{"compound": "In7 Te10", "space_group": "R32", "system": "Mo on the In site (site 1 of 3), 1 out of 14", "method": "vdW-DF2", "total magnetization of the cell [μB]": 1, "highest spin moment of any atom [μB]": 0.867}
{"compound": "Cu2 Dy1 Pb2", "space_group": "I4/mmm", "method": "DFT-PBEsol", "volume [Å³ per atom]": 22.0}
{"compound": "Fe4 Ga1 Ta3", "space_group": "R-3m", "method": "DFT (r2SCAN)", "max. atomic-sphere spin moment m_s [μB]": 1.62}
{"compound": "Pt6 Sc1 Sn1", "space_group": "P4/mmm", "method": "DFT (r2SCAN)", "real part of the dielectric function at 633 nm": 3.4, "imaginary part of the relative permittivity at 633 nm": 29}
{"compound": "Fm-3m Rh(111) on R-3c GaF3(01-12)", "method": "r²SCAN+rVV10", "d_min (film–substrate) [angstrom]": 2.20, "potential step due to the interface dipole [eV]": -0.88}
{"compound": "Al1 Ba2 Pd6 Sn1", "space_group": "C2/m", "method": "DFT (r2SCAN)", "Fermi-level density of states [per eV per atom]": 0.34}
{"compound": "C20H10La2O18", "space_group": "P-1", "method": "hybrid DFT (HSE06)", "theoretical minimum direct band gap [eV]": 3.82, "theoretical E_gap with SO coupling [eV]": 3.82}
{"compound": "Ca5 F2 N4 Ti1", "space_group": "Amm2", "method": "DFT (r2SCAN)", "frequency of the highest polar LO mode [1/cm]": 706}
{"compound": "A15 Cr3Pt", "method": "DFT-PBEsol", "formation energy per atom [eV atom⁻¹]": -0.02}
{"compound": "Co1 Ni3 Pt1", "space_group": "I4mm", "system": "(1 1 0) slab, film 5.5 angstroms in thickness", "method": "DFT (r2SCAN)", "remark": "doubtful: it includes the strain energy of another functional's geometry", "surface formation energy [J/m²]": 2.23}
{"compound": "6H-perovskite Ba3BiIr2O9", "method": "DFT (r2SCAN)", "formation energy per atom [eV atom⁻¹]": -1.89}
{"compound": "Cs3CmSb2O6", "space_group": "P-3m1", "method": "DFT (r2SCAN)", "M_tot [μB per formula unit]": 0.00}
{"compound": "Ge1 S3 Sr1", "space_group": "Pm-3m", "method": "hybrid DFT (HSE06)", "DOS near E_F (about ±0.2 eV) [states/eV per atom]": 0.332}
{"compound": "I2 Se2 Zr1", "space_group": "C2/m", "system": "under biaxial strain of +2% in the (001) plane", "method": "rVV10", "lowest optical phonon frequency at Γ (imaginary shown as negative) [1/cm]": 40.08}
{"compound": "C3 Hf2 N2 Ti1 Zr2", "space_group": "C2/m", "system": "Cu as a dilute alloying solute", "method": "DFT-PBEsol", "solution energy of Cu relative to its pure element [eV]": 2.36, "enthalpy of solution of Cu at saturation [eV]": 2.36, "volume change per Cu solute atom [Å3]": 8.3, "enthalpy of solution at saturation relative to that from the pure element [eV]": 0.00}
{"compound": "amorphous Al43Ti36Hf21 oxide", "method": "r²SCAN+rVV10", "remark": "a learned potential made the glass; this method failed its lab check; its conductivities tend to be low", "thermal conductivity (Allen-Feldman, 300 K) [W m⁻¹ K⁻¹]": 1.10, "thermal diffusivity coefficient at 300 K [mm²/s]": 0.421}